First-principles data

C1 Ca2 I2 N2 [C2/m] | rev-vdW-DF2 | net magnetic moment: 0.00 μB/atom
Ag1 S2 Y1 [I41md] | r²SCAN+rVV10 | net magnetic moment: 0.00 μB/atom
Zn2HfO(PO4)2 [I4cm] | r²SCAN | net magnetic moment: 0.00 μB/atom
PdGeSb [P213] | r²SCAN | net magnetic moment: 0.00 μB/atom
Co1 K1 S2 [P21/c] | r²SCAN | net magnetic moment: 0.00 μB/atom
B2 Be1 Re4 W2 [Pbcn] | r²SCAN | net magnetic moment: 0.00 μB/atom
hexagonal cadmium(II) hydroxide | r²SCAN+rVV10 | net magnetic moment: 0.00 μB/atom
RbFe2Cl2F5 [P4/mbm] | r²SCAN+rVV10 | net magnetic moment: 0.00 μB/atom
Br1 Se1 W1 [F-43m] | HSE06+D3 | net magnetic moment: 0.00 μB/atom
F3 Hg2 I1 [P3m1] | r²SCAN+D4 | net magnetic moment: 0.00 μB/atom
Heusler CuAuZn2 [Fm-3m] | PBEsol | net magnetic moment: 0.00 μB/atom
O4 Rb4 Sn1 [P-421c] | PBE | net magnetic moment: 0.00 μB/atom
K1 Mg1 Sn1 [P4/nmm] | r²SCAN | net magnetic moment: 0.00 μB/atom
Ba2 Nb1 O6 Ti1 [Fm-3m] | PBE | net magnetic moment: 0.00 μB/atom
silver(I) telluride [R3] | PBE | net magnetic moment: 0.00 μB/atom
CaSm2CF4 [R-3m] | r²SCAN (remark: 4f moments left out) | net magnetic moment: 0.00 μB/atom